Simulation summary

With r2SCAN with HSE06 band edges, we obtain for V_Sb in monoclinic OsSbSe (P2₁/c) a number of unpaired spins in charge state +1 of 0.00, a number of unpaired spins in charge state 0 of 1, a number of unpaired spins in charge state -1 of 0.00, a number of unpaired spins in charge state -2 of 1 and a number of unpaired spins in charge state -3 of 2. With r2SCAN with HSE06 band edges, we obtain for As_Si in tetragonal CdZnSi₂P₄ (I4̄) (site 2b, x/a = 0, y/b = 0, z/c = 0.5) a number of unpaired spins in charge state +1 of 0.00, a number of unpaired spins in charge state 0 of 1 and a number of unpaired spins in charge state -1 of 0.00.